Simulation summary

According to HSE06, AlLa3S7Zn in P6_3 has a calculated electronic band gap of 3.31 eV. At the HSE06 level, FeMn in Pmma shows a calculated electronic band gap of 0.00 eV.